We ran r²SCAN with HSE06 band edges on crystalline CrNb/a-Al₂O₃, with 7 O/nm² at the interface (remark: a learned potential made the glass; doubtful) and found that its p-SBH is 4.046 eV.
We ran r²SCAN+rVV10 with HSE06 band edges on monolayer BiOI on Ni(100) (remark: this method failed a lab check: a barrier's change between two contacts, against spectra) and found that its p-SBH is 2.52 eV.
When largely disordered BaTi/a-HfO₂ is calculated with r²SCAN with HSE06 band edges (remark: a learned potential made the glass; doubtful), the p-SBH is 4.585 eV.
We ran r²SCAN with hybrid band edges on amorphous Zr0.7Si0.3O2 on 4H-SiC (remark: a learned potential made the glass) and found that its hole tunneling barrier is 2.203 eV.